Bi5AgS8 (F-43m) by r2SCAN shifted to the HSE06 gap+SOC => direct absorption at 589 nm 20 per μm, efficiency of an ideal solar cell 0.5 μm thick by direct absorption 27.2 %
Ba2PrOsO6 (Fm-3m) by r2SCAN shifted to the HSE06 gap => direct absorption at 589 nm 0.00 per μm, efficiency of an ideal solar cell 0.5 μm thick by direct absorption 6.0 %
BiCm3O3 (C2/m) by r2SCAN shifted to the HSE06 gap => direct absorption at 589 nm 23 per μm, efficiency of an ideal solar cell 0.5 μm thick by direct absorption 13.2 %
TlCs2AsBr6 (Fm-3m) by r2SCAN shifted to the HSE06 gap+SOC => direct absorption at 589 nm 13 per μm, efficiency of an ideal solar cell 0.5 μm thick by direct absorption 22.3 %
LaCuO3 (Pm-3m) by r2SCAN shifted to the HSE06 gap => direct absorption at 589 nm 0.00 per μm, efficiency of an ideal solar cell 0.5 μm thick by direct absorption 10.6 %
FrPoF6 (R-3m) by r2SCAN shifted to the HSE06 gap => direct absorption at 589 nm 0.00 per μm
GaRhVLi (F-43m) by r2SCAN shifted to the HSE06 gap => direct absorption at 589 nm 110 per μm, efficiency of an ideal solar cell 0.5 μm thick by direct absorption 30.7 %
GeSi7 (P-43m) by r2SCAN shifted to the HSE06 gap => direct absorption at 589 nm 0.26 per μm, efficiency of an ideal solar cell 0.5 μm thick by direct absorption 6.1 %
AmLiCs2I6 (Fm-3m) by r2SCAN+rVV10 shifted to the HSE06 gap => direct absorption at 589 nm 9.7 per μm, efficiency of an ideal solar cell 0.5 μm thick by direct absorption 26.2 %